First-principles data

| Compound | Space group | Functional | Bulk modulus [GPa] |
|---|---|---|---|
| Ba1 Mg2 Ni1 | Cmcm | DFT (r2SCAN) | 30 |
| C₅H₅CuN₆O | P2₁/c | r2SCAN+rVV10 | 26 |